Within r²SCAN with independent particles and r²SCANh's gap, at long wavelengths, Ga2SiTe (I-42d) (gap: own, wavelength: 589, thickness: 500) is found to have a static refractive index in the independent-particle approximation of 3.346 and a zero-frequency birefringence at the independent-particle level of 0.033.